At the r²SCAN level, the (10-10) surface of wurtzite BP (P6_3mc) shows a surface ionization energy of 5.05 eV.
At the HSE06 + SOC level, electrons in SrPdP2O7 (Imma) (remark: The electrons are so heavy that they may hop rather than move in bands, which the calculation assumes) shows a highest power factor normalised by the relaxation time at room temperature of 6.1 ×10¹⁰ W/(m K² s), a highest power factor normalised by the relaxation time at 600 K of 6.8 ×10¹⁰ W/(m K² s) and a highest power factor normalised by the relaxation time at 900 K of 6.1 ×10¹⁰ W/(m K² s).